crystal  space group  case  theory  remark  surface energy σ [J/m²]
RhFe$_3$La$_2$Ge$_4$  P$\bar{4}$m2  (102) surface plane  r²SCAN  -  1.23
TiTaGe  I4/mmm  (001) surface, 21.2 Å film  LDA  doubtful: it includes the strain energy of another functional's geometry  1.58
CuHPO₄  R3̄  (101̄1)-oriented surface, top layer CuHO₂, then O and O  r²SCAN  -  0.61
Pb$_2$U  Cmmm  (100) surface plane, thickness t = 9.0 Å  r²SCAN  doubtful: it includes the strain energy of another functional's geometry  1.08
KBa3SiS3  Pban  (100) surface  r²SCAN  -  0.38
Al$_4$AgYGe$_2$  R$\bar{3}$m  (10$\bar{1}$0) surface plane, thickness t = 3.6 Å  HSE06  doubtful: it includes the strain energy of another functional's geometry  1.17
Cu$_2$ScSi  Cmcm  (001) surface plane, thickness t = 12.6 Å  LDA  doubtful: it includes the strain energy of another functional's geometry  2.00
HgAl2S4  I-4  (101) surface  r²SCAN  -  0.56
NbZr$_5$C$_6$  C2/m  (10$\bar{1}$) surface plane  r²SCAN  -  1.62
m-Ni$_4$B$_3$  -  (11$\bar{1}$) surface plane, NM calculation  r²SCAN  -  2.13
Bi$_2$PtZr$_6$  P$\bar{6}$2m  (11$\bar{2}$1) surface plane  r²SCAN  -  1.49
Sr2NiWO6  I4/m  (112) surface  r²SCAN+U  -  1.25
Sn$_3$Pb$_5$TiRb$_2$Cs$_{10}$S$_4$  P1  (01$\bar{1}$) surface plane  r²SCAN+rVV10  may be polar  0.26
Cu$_3$Pt$_5$Li  Pmmm  (100) surface plane  r²SCAN  -  1.72
AlGa$_2$LaN$_4$  P3$_1$21  (0001) surface plane  r²SCAN  -  1.70
La$_3$NTe$_3$  Pnma  (100) surface plane  r²SCAN+rVV10  -  0.65
rhenium dioxide trifluoride  Cmce  (110) surface plane  r²SCAN+rVV10  perhaps lowered by a distortion  0.12
AlMn$_3$Nb$_2$  P6$_3$/mmc  (11$\bar{2}$3) surface plane  r²SCAN  -  2.39
Al$_3$O$_3$N  R$\bar{3}$m  (01$\bar{1}$2) surface plane  r²SCAN  -  1.90
TiZr$_3$N$_4$  I4/mmm  (100) surface plane, thickness t = 11.2 Å  optB88-vdW  doubtful: it includes the strain energy of another functional's geometry  1.66
Ir$_2$RuTi$_2$GeSi  Cc  (20$\bar{1}$) surface plane  r²SCAN  may be polar  2.14
AcNaPo$_2$  R$\bar{3}$m  (11$\bar{2}$0) surface plane, thickness t = 9.6 Å  HSE06  -  0.48
MgNiIn4  I4/mcm  (310) surface, no spin  r²SCAN+rVV10  -  0.84
G-phase Ni$_{16}$Mg$_6$Si$_7$  -  (111) surface plane, NM calculation  r²SCAN  -  1.88